We ran PBE on orthorhombic ZrSiO₄ (P2₁2₁2, #18) and found that its cell volume is 123.5 Å³ and its number of formula units Z is 2.
We ran MACE-MPA-0 (machine-learned potential) on TiGeSe4O12 (P-1) and found that its cell volume V (18 atoms) is 281.3 Å³.